DFT results

With PET-OMat-S (machine-learned potential), we obtain for BiSc4Se3 (No. 139) a volume of 22.4 Å³/atom.